According to r²SCAN, Pd$_3$S (space group I$\bar{4}$, no. 82) has a reflectance (450 nm) of 50 %, a reflectance (550 nm) of 52 %, a reflectance (633 nm) of 54 % and a reflectance (650 nm) of 55 %.